Computed values

compound & space group & system & functional & remark & result & measured \\
\hline
Ga$_4$IrBa & Pmma, #51 & - & r2SCAN meta-GGA & - & field gradient Vzz (Ba) -7.10 ×10²¹ V/m²; field gradient's asymmetry (Ba) 0.63; quadrupole coupling size (Ba) 40.5 MHz; highest NQR line (Ba) 21.6 MHz & - \\
VCuAl & P4/nmm & -1% biaxial strain in the (100) plane & r2SCAN meta-GGA & - & density of states within about 0.2 eV of the Fermi level 0.503 states/eV per atom; energy relative to the unstrained cell 2.017 meV/atom; mean in-plane stress, positive in tension -2.197 GPa & - \\
Pd$_7$P$_2$Te & I4/mmm, #139 & - & r2SCAN meta-GGA & - & formation energy -0.41 eV/atom & - \\
Sb$_2$OTe$_2$ & C2/m, #12 & electrons & HSE06 + spin-orbit coupling & - & Seebeck coefficient at 900 K (doping 1e+18 per cm³) -135 μV/K; Seebeck coefficient at 900 K (doping 1e+19 per cm³) -172 μV/K; Seebeck coefficient at 900 K (doping 1e+20 per cm³) -199 μV/K; Seebeck coefficient at 900 K (doping 1e+21 per cm³) -32 μV/K & - \\
C3H7CdCl2NO2 & Pna21 & - & r2SCAN+rVV10 & - & electrons per atom (filled shells, C 2p) 2.6; band centre from the valence band top (filled shells, C 2p) -4.83 eV; electrons per atom (filled shells, O 2p) 4.8; band centre from the valence band top (filled shells, O 2p) -2.90 eV; electrons per atom (filled shells, Cl 3p) 5.7; band centre from the valence band top (filled shells, Cl 3p) -1.14 eV & - \\
Sr2ScAlO5 & Ima2 & - & r2SCAN meta-GGA & - & elastic constant (C11) 188 GPa; elastic constant (C12) 70.4 GPa; elastic constant (C13) 58.5 GPa; elastic constant (C22) 238 GPa; elastic constant (C23) 85.8 GPa; elastic constant (C33) 248 GPa & - \\
CrV$_{12}$ & R$\bar{3}$m, #166 & - & r2SCAN meta-GGA & - & formation energy 0.09 eV/atom & - \\
β-AlGaO$_3$/β-Al$_{1.5}$In$_{0.25}$Ga$_{0.25}$O$_3$ interface, (001) orientation, at the in-plane lattice constant of β-Ga$_2$O$_3$ & - & - & a dielectric-dependent hybrid + spin-orbit coupling & this method failed a lab check: barrier for holes & hole barrier from the first layer into the second 0.174 eV & - \\
Ag$_2$CaF$_8$ & C2/c, #15 & - & r2SCAN meta-GGA & - & electron density of states mass 15 m_e; effective density of conduction states at 300 K 1.4e+21 per cm³; distance to the next conduction band 0.00 eV; hole mass 30 m_e; hole density of states mass 23 m_e; effective density of valence states at 300 K 2.7e+21 per cm³ & - \\
cubic YPt$_3$ (100)/cubic LaSb (100) interface & - & - & r2SCAN+rVV10 & - & work of separation 2.63 J/m²; shortest distance across 2.64 Å & - \\
NbOF$_3$ (niobium oxytrifluoride) & Cmcm, #63 & electrons & HSE06 + spin-orbit coupling & - & highest power factor over relaxation time (300 K) 14 ×10¹⁰ W/(m K² s); highest power factor over relaxation time (600 K) 29 ×10¹⁰ W/(m K² s); highest power factor over relaxation time (900 K) 42 ×10¹⁰ W/(m K² s) & - \\
Ba$_2$P$_7$Cl & P2$_1$/m, #11 & for T = 300 K & r2SCAN+rVV10 & - & frequency below which heat is carried in 100 nm grains (50%) 45 cm-1; frequency below which heat is carried in 100 nm grains (90%) 124 cm-1 & - \\
SnSi$_8$C & R3m, #160 & uniaxial [11$\bar{2}$0] strain of -2.4% & HSEsol & - & theoretical band gap 0.00 eV & - \\
Hf$_2$SrBa$_2$O$_7$ & I4/mmm, #139 & holes & HSE06 + spin-orbit coupling & - & Seebeck coefficient at 300 K (doping 1e+18 per cm³) 759 μV/K; Seebeck coefficient at 300 K (doping 1e+19 per cm³) 561 μV/K; Seebeck coefficient at 300 K (doping 1e+20 per cm³) 366 μV/K; Seebeck coefficient at 300 K (doping 1e+21 per cm³) 188 μV/K & - \\
Ni$_5$SrGe$_2$ & Immm, #71 & - & r2SCAN meta-GGA & - & absorption of a small sphere in water (400 to 700 nm) 23 μm²/μm³; absorption of a small sphere in water (700 to 1350 nm) 4.7 μm²/μm³ & - \\
Co4Ge3As & Pm & (011) surface, slab: large & r2SCAN meta-GGA & - & adsorption energy of H by r2SCAN -0.41 eV; adsorption energy of S by r2SCAN -1.22 eV; adsorption energy of H less that of S by r2SCAN 0.81 eV & - \\
GaZn$_2$PdMg & Cmcm, #63 & - & r2SCAN meta-GGA & - & shear modulus 35.0 GPa; Young's modulus 93.8 GPa; Poisson ratio 0.34; density 6.87 g/cm³; hydrostatic bulk modulus 95.6 GPa; universal anisotropy index 3.1 & - \\
C15 Mg$_2$La & - & - & r2SCAN meta-GGA & - & density 3.67 g/cm³; energy above competing phases -7 meV/atom; cohesive energy 2.60 eV/atom; states at Fermi level 0.74 per eV per atom & density 3.677 g/cm³ \\
TiHfN$_2$ & P4/mmm, #123 & - & r2SCAN meta-GGA & - & states at the Fermi level 0.40 per eV per atom & - \\
NiCoHf$_4$ & I422, #97 & - & r2SCAN meta-GGA & - & quadrupole coupling size (Co) 11.1 MHz; highest NQR line (Co) 2.38 MHz; field gradient Vzz (Ni) 0.19 ×10²¹ V/m²; field gradient's asymmetry (Ni) 0.00; quadrupole coupling size (Ni) 0.760 MHz; highest NQR line (Ni) 0.380 MHz & - \\
KGdW2O8 & C2/c & (11-1) surface, ending in O over K, from the bulk band edges & HSE06 hybrid DFT & - & surface ionization energy 8.17 eV & - \\
Y$_2$W$_3$O$_{12}$ (yttrium tungstate) & P$\bar{1}$, #2 & - & r2SCAN0 & - & electronic permittivity 2.94; lowest optical vibration at Γ 48 cm⁻¹; highest vibration at Γ, with the longitudinal shift 1046 cm⁻¹ & - \\
SnTi$_2$ & I4/mmm, #139 & strained +1.2% in shear between [001] and [100] & PET-OMAD-S (machine-learned potential) & - & lowest optical phonon at the zone centre (negative if imaginary) 186.4 cm⁻¹ & - \\
ZrCo4Ge2 & P42/mnm & - & r2SCAN meta-GGA & - & nearest neighbours (Co–Ge) 2.36 Å; nearest neighbours (Zr–Ge) 2.84 Å & - \\